Computed values

- monoclinic Cs₂NaCu₂Cl₆ (C2/m, no. 12): r2SCAN+U+rVV10 net magnetic moment 0.09 μB per atom
- Ti3Sn7O20 (Cmmm): r2SCAN meta-GGA energy above hull 30 meV/atom, cohesive energy 5.40 eV/atom, density 6.18 g/cm³, formation energy with spin-orbit coupling -2.271 eV/atom
- Y2MoN3 (C2/m): r2SCAN meta-GGA formation energy -1.43 eV per atom
- trigonal Ba₃Mg₂Cu₂P₄ (P-3m1, no. 164), at 300 K: r2SCAN meta-GGA lattice thermal conductivity 2.6 W/(m K), isotopically pure lattice thermal conductivity 2.7 W/(m K), lattice thermal conductivity in 100 nm grains 2.0 W/(m K), lattice thermal diffusivity 1.6 mm²/s, isochoric heat capacity 1.60 MJ/(m³ K), heat capacity weighted anharmonic linewidth percent of frequency 2.5
- RbNaZrS3 (C2/c): diffusion Monte Carlo on cohesion (with LDA's fixed nodes) cohesive energy by diffusion Monte Carlo 4.43 eV per atom
- trigonal Nb₃SI₃Br₃Cl (P3m1, no. 156): r2SCAN+rVV10 exfoliation energy 16.1 meV/Å², exfoliation energy 68 meV/atom, layer step in vacuum level 0.43 eV
- orthorhombic Al₂VO₅ (Cmcm, no. 63): r2SCAN+U magnetisation 0.15 T
- triclinic C₁₆H₁₁Cl₃O₅ (P-1, no. 2): r2SCAN+rVV10 calculated least direct gap 1.75 eV
- orthorhombic MoCr (Imma, no. 74): r2SCAN meta-GGA formation energy 0.16 eV per atom
- orthorhombic MgCrB₄ (Pbam, no. 55): r2SCAN meta-GGA field gradient Vzz (Mg) -0.57 ×10²¹ V/m², field gradient's asymmetry (Mg) 0.27, quadrupole coupling size (Mg) 2.74 MHz, highest NQR line (Mg) 0.810 MHz, field gradient Vzz (Cr) -1.30 ×10²¹ V/m², field gradient's asymmetry (Cr) 0.19
- MgAlNOF6 (Ima2): r2SCAN+rVV10 formation energy -2.89 eV per atom
- cubic RhSbS (P2₁3, no. 198), (110) face, terminated by S over Rh: r2SCAN meta-GGA surface energy 1.36 J/m²
- Sc3Zr (P21/m): r2SCAN meta-GGA (remark: metallic, and in good metals electrons carry most of the heat) bulk over shear modulus 1.65, longitudinal sound speed 5.50 km/s, transverse sound speed 3.19 km/s, mean sound speed 3.54 km/s, Debye temperature 363 K, minimum lattice thermal conductivity 0.78 W/(m K)
- triclinic C₄H₁₈N₂O₉P₂ (P-1, no. 2): r2SCAN+rVV10 electrons per atom (filled shells, C 2p) 2.8, band centre from the valence band top (filled shells, C 2p) -4.56 eV, electrons per atom (filled shells, H 1s) 0.5, band centre from the valence band top (filled shells, H 1s) -5.49 eV, electrons per atom (filled shells, P 3p) 1.1, band centre from the valence band top (filled shells, P 3p) -5.26 eV
- Pd₅B₂ (201) on top of Ag (111): r2SCAN+rVV10 work of separation 2.59 J/m², shortest distance across 2.40 Å, contact potential 0.355 eV
- LaPtSbO6 (P-31c): SevenNet-0 (machine-learned potential) transverse speed of sound in a polycrystal 2.425 km/s, elastic Debye temperature 333.8 K